DFT results

formula & symmetry & theory & conventional cell volume [Å³] & number of formula units Z \\
\hline
orthorhombic Al4As7In4Sb & P222_1 & r2SCAN+rVV10 & 830.4 & 2 \\